Computed values

r2SCAN + spin-orbit coupling run on Ba2MgSnTe5 [Cmc2_1] finished: band gap Eg including spin-orbit coupling (r2SCAN) = 0.00 eV
r2SCAN + spin-orbit coupling run on HgAuSe [C2/m] finished: band gap Eg including spin-orbit coupling (r2SCAN) = 0.22 eV
r2SCAN + spin-orbit coupling run on CaC2O4 [C2/m] finished: band gap Eg including spin-orbit coupling (r2SCAN) = 3.60 eV
r2SCAN + spin-orbit coupling run on Tl2AgAl3F12 [R-3m] finished: band gap Eg including spin-orbit coupling (r2SCAN) = 3.88 eV